First-principles data

According to HSE06, Zn4SSeTe2 (space group P3m1) has a calculated smallest direct gap of 1.457 eV.

At the MACE-MPA-0 (machine-learned potential) level, Cs2NaFeF6 (space group Fm-3m) shows a G_H of 17.39 GPa, an E_VRH of 45.14 GPa, an elastic stiffness c11 of 50.04 GPa, an elastic stiffness c12 of 30.71 GPa, an elastic stiffness c44 of 25.76 GPa and an isotropic Poisson ratio (VRH) of 0.297.